DFT results

Crystal  Space group  Case  expt.  Method  Remark  Result
luzonite-type InGa3P4  -  -  -  r²SCAN  -  gravimetric heat capacity at constant volume (298 K) 0.392 J g⁻¹ K⁻¹
ZrTi3Si4  Pm  -  -  r²SCAN  metallic, and in good metals electrons carry most of the heat  electronic part of the thermal conductivity at room temperature derived from the electrical resistivity via the W–F law 33 W/(m K); Pugh's ductility index (B/G) 1.50; longitudinal elastic wave velocity (v_l) 7.86 km s⁻¹; transverse elastic wave velocity v_t 4.67 km s⁻¹; average sound velocity 5.17 km s⁻¹; Debye temperature T_D 618 K; κ_L,min 1.5 W/(m K)
Ta8NiPt3  P422  -  -  PET-OMat-S (machine-learned potential)  -  atomic volume 17.2 Å³ per atom
Y2CuFeO6  P2_1/c  (010)-oriented surface, top layer 2 O, then Y  -  r2SCAN+U  -  surface formation energy 1.41 J/m^2
C16H8N2  P-1  -  -  r2SCAN+rVV10 shifted to the HSE06 gap  -  computed optical absorption onset relative to E_g 0.08 eV; lowest photon energy with direct absorption coefficient α_dir ≥ 10 μm⁻¹ 2.12 eV; ideal solar conversion efficiency of a 0.5 micron thick PV cell without phonon-assisted absorption 17.5 %
ZnCrTiS4  Imma  -  -  r²SCAN  may be too low, without LO-TO splitting  highest lattice vibrational frequency 407 cm^-1
36H-carborundum  P3m1  shear strain of +2.25% between the [0001] and [11-20] directions  unstrained SiC (phase not stated): electron mass 0.6 m_e  GFN1-xTB (tight binding)  doubtful  m_e* 0.75 m₀
Ga2SiSe  I-42d  vacancy on the Si sublattice  -  r2SCAN with HSE06 band edges  further charges may be stable  ZPL energy for electron capture by the -1 charge state 1.03 eV; lattice relaxation energy for electron capture by the -1 charge state 0.21 eV; mean phonon energy E_ph for capture of an electron by the -1 charge state 22 meV; Huang–Rhys factor S (lower bound, electron capture, q = -1) 9.6; classical barrier height E_b for radiationless electron capture at defect charge -1 0.77 eV; peak emission energy E_em for electron capture at charge -1 (if radiative) 0.81 eV
SrCrN3  Cmcm  -  -  r²SCAN  -  absorption cross section per unit volume of a small sphere in water from 400 to 700 nm 22 μm²/μm³; absorption cross section per unit volume of a small sphere in water from 700 to 1350 nm 4.8 μm²/μm³
La2Cu3Si  Fmmm  -  -  r²SCAN  -  imaginary part of the interband dielectric function at 0.5 eV 72; imaginary part of the interband dielectric function at 0.75 eV 57; imaginary part of the interband dielectric function at 1 eV 42; imaginary part of the interband dielectric function at 1.25 eV 25; imaginary part of the interband dielectric function at 1.5 eV 19; imaginary part of the interband dielectric function at 2 eV 14
La3FeAlS7  P63  -  -  r2SCAN and HSE06  -  highest longitudinal piezoelectric constant e 1.70 C/m2; largest longitudinal piezoelectric charge coefficient 53.3 pC/N; largest shear component of the piezoelectric strain tensor 56.0 pC/N; hydrostatic d coefficient magnitude 16.0 pC/N; highest longitudinal piezoelectric coefficient g 190 mV m/N; largest squared thickness coupling factor 19.2 %
beta-NaCaAlF6  -  -  -  r²SCAN  signs depend on the cell's orientation  piezoelectric stress coefficient e11 -0.02 C/m2; piezoelectric stress coefficient e14 0.02 C/m2
MgBe2As2  P-3m1  -  -  HSE06 with spin–orbit coupling  -  intrinsic Seebeck coefficient along the a axis at 600 K -53 uV/K; intrinsic Seebeck coefficient along the a axis at 900 K -59 uV/K; S_c (undoped, 600 K) -599 uV/K; S_c (undoped, 900 K) -437 uV/K
SrAg5Te4  Immm  -  -  r2SCAN+rVV10  -  absorption cross section per unit volume of a small sphere in water from 400 to 700 nm 6.1 μm²/μm³; absorption cross section per unit volume of a small sphere in water from 700 to 1350 nm 9.7 μm²/μm³
HfGe on Si(110)  -  -  -  r2SCAN with HSE06 band edges  -  Schottky barrier Φ_n 0.310 eV; Schottky barrier Φ_p 0.809 eV
LiCu2  Fd-3m  spin-orbit: if heavy  -  r2SCAN with the coupling to phonons  -  γ (r2SCAN, with SOC correction if any) 2.75 mJ/(mol K²)
film of Ti5Si3(10-10) [P6_3/mcm] on ScNbO4(110) [P2/c]  -  -  -  r2SCAN+rVV10  -  minimum interfacial distance 1.93 angstrom; dipole-induced potential shift at the interface 0.234 eV
Na2CrBr4  C2/m  -  -  r2SCAN+U+rVV10  -  electron effective mass along b 2.3 m₀; m_e* at 19° from [101] 2.4 m₀; m_e* at 18° from [10−1] 27 m₀
MnNi2Pt8  C2/m  -  -  r²SCAN  -  Mn 3d projected DOS at the Fermi level (states/eV per Mn atom) 0.22; Ni 3d projected DOS at the Fermi level (states/eV per Ni atom) 0.95; Pt 5d projected DOS at the Fermi level (states/eV per Pt atom) 0.74
LaBS3  C2/m  -  -  r²SCAN  -  m_h* (harmonic average over directions) 0.866 m₀
Fm-3m NaF(100) on Pbam Ca2SnO4(101)  -  -  -  r2SCAN+rVV10  -  W_sep 0.619 J/m^2; minimum interfacial distance 2.26 angstrom; dipole-induced potential shift at the interface -0.756 eV
Ra3RhO6  C2/m  -  -  HSE06  -  computed band-gap energy 1.34 eV
Sc2CoGaGe  C2/m  -3% uniaxial strain along [100]  -  HSE06  -  computed band-gap energy 0.00 eV
BiAlO3  R-3  evaluated at temperature T = 300 K  -  r2SCAN+rVV10  -  lattice thermal conductivity along the a axis within a single 100 nm grain 9.5 W/(m K); intragrain lattice thermal conductivity along b for a grain size of 100 nm 9.5 W/(m K); grain-interior phonon thermal conductivity parallel to c at 100 nm grain size 1.3 W/(m K)